Computed values

aluminum selenide (Al2Se3) [Cc, no. 9]
functional: DFT (r2SCAN)
Δa/a (%) per 1% ΔV/V: 0.43
percent change in lattice parameter b per 1% change in volume: 0.36
relative change in cell parameter c (%) for a relative volume change of 1%: 0.21

Zr4SnN3 [P63/mmc]
functional: DFT (r2SCAN)
average volume per atom: 14.6 Å^3/atom

IrNi3Sc2 [R-3m, no. 166]
functional: AM05
electronic density of states near the Fermi level (within about 0.2 eV): 0.946 states/eV per atom

Ca8GaPt2 [C2/m, no. 12]
functional: DFT (r2SCAN)
avg. Bader vol. (Ca): 18.8 Å^3
avg. Bader vol. (Pt): 58.4 Å^3
avg. Bader vol. (Ga): 64.2 Å^3

niobium diselenide (NbSe2) [R-3m, no. 166]
functional: r2SCAN+rVV10
reflectivity at 450 nm: 21 %
reflectivity at 550 nm: 26 %
reflectivity at 633 nm: 41 %
reflectivity at 650 nm: 44 %

Mg3SSe2Te3Zn3 [Pm, no. 6]
functional: r2SCAN-L
remark: doubtful: it includes the strain energy of another functional's geometry
mixing enthalpy with respect to Pm Zn6SSe2Te3 and Pm Mg6SSe2Te3: 12.34 meV per atom

FMoO4Tb(010) surface [P2_1/c, no. 14], O-terminated, with O beneath
functional: DFT (r2SCAN)
remark: 4f levels left out
energy of occupied surface states above the valence band maximum: 0.19 eV
half the trace of the surface stress tensor (tensile positive): 0.7 N/m

amorphous Hf16.67Si16.67O66.67, point defect Si_Hf, average over sites
functional: DFT (r2SCAN)
remark: the same calculation in HSE06 failed its lab check; a learned potential made the glass
ε(1+/0) − Ev: 0.06 eV
ε(0/1−) − Ev: 4.65 eV
ε(1−/2−) − Ev: 4.07 eV
ε(0/2−) − Ev: 4.36 eV

Pt2Sn2Sr [C2/m, no. 12]
functional: DFT (r2SCAN)
principal component of the electric field gradient at the strontium site: -8.18 ×10²¹ V/m²
Sr-site field-gradient asymmetry parameter: 0.12
absolute value of eQV_zz/h at the strontium nucleus: 60.3 MHz
highest Sr NQR frequency: 10.0 MHz
principal component of the electric field gradient at the tin site: 15.5 ×10²¹ V/m²
Sn-site field-gradient asymmetry parameter: 0.10

β-Ga2O3(001)/Nb5Sb4 interface
functional: r2SCAN with HSE06 band edges
remark: this method failed its lab check
electron Schottky barrier: 0.39 eV
hole Schottky barrier: 3.80 eV

In3MoO7 [P2_1, no. 4]
functional: r2SCAN+U
average volume per atom: 12.1 Å^3/atom

Y4BiN3 [P63/mmc]
functional: DFT (r2SCAN)
reflectivity at 450 nm: 19 %
reflectivity at 550 nm: 39 %
reflectivity at 633 nm: 49 %
reflectivity at 650 nm: 51 %

C13H14ClN [P21]
functional: r2SCAN+rVV10
electron mass parallel to the b-axis: 3.3 m_0
electron effective mass me* along the a direction: 3.5 m_0
me* (⊥ ab): 17 m_0

N8Na3Pa3U [R-3m, no. 166]
functional: DFT (r2SCAN)
closest U–N contact distance: 2.19 Å
closest Pa–N contact distance: 2.30 Å
closest Na–N contact distance: 2.71 Å

BiGaTe [Cm], Te vacancy, site 2a at 0.78 0 0.21, in the growth that favours it most
functional: r2SCAN+rVV10 with HSE06 band edges
charge-state +2 formation energy (EF at the VB maximum): 1.42 eV
charge-state +1 formation energy (EF at the VB maximum): 1.80 eV
charge-state 0 formation energy (EF at the VB maximum): 1.57 eV
charge-state -1 formation energy (EF at the VB maximum): 2.41 eV
charge-state -2 formation energy (EF at the VB maximum): 3.61 eV
charge-state -4 formation energy (EF at the VB maximum): 7.40 eV

monoclinic La2Si2O7(011) on top of tetragonal SnO(001)
functional: r2SCAN+rVV10 with HSE06 band edges
band offset VBM(La2Si2O7) − VBM(SnO): -1.59 eV
band offset CBM(La2Si2O7) − CBM(SnO): 5.11 eV

Sr2PtAgSn2 [Pmc21]
functional: DFT (r2SCAN)
C11: 117 GPa
C12: 54.6 GPa
C13: 29.7 GPa
C22: 93.5 GPa
C23: 40.0 GPa
C33: 95.2 GPa

GeSiO4 [P3121], at 600 K
functional: DFT (r2SCAN)
median vg (heat carriers, lowest-κ direction): 2.1 km s⁻¹
median phonon scattering time for heat-carrying modes in the direction of poorest heat conduction: 4.5 ps

PbO-type iron(II) telluride
functional: vdW-DF-cx
E_f: -0.03 eV per atom

Ba2ErPO6 [Fm-3m], +1.6% uniaxial strain along [110]
functional: DFT (r2SCAN)
average volume per atom: 12.9 Å^3/atom

Ca2Ge3Pt4Ta [P-4m2, no. 115]
functional: DFT (r2SCAN)
avg. Bader vol. (Ca): 13.2 Å^3
avg. Bader vol. (Ta): 15.6 Å^3
avg. Bader vol. (Pt): 24.1 Å^3
avg. Bader vol. (Ge): 16.6 Å^3

F5MgMn [P2_1/c, no. 14]
functional: r2SCAN+U
effective mass of electrons: 15.00 m_0

K3B6O10Br [R3m]
functional: DFT (r2SCAN)
root-mean-square displacement of K along one axis at 298 K: 0.123 Å
root-mean-square displacement of B along one axis at 298 K: 0.082 Å
root-mean-square displacement of O along one axis at 298 K: 0.097 Å
root-mean-square displacement of Br along one axis at 298 K: 0.141 Å

AsBrHg2 [Pmma, no. 51]
functional: r2SCAN+rVV10
energy above the convex hull: 26 meV per atom
cohesive energy of the solid: 1.75 eV per atom
mass density: 7.73 g/cm3
E_form (SOC): -0.253 eV per atom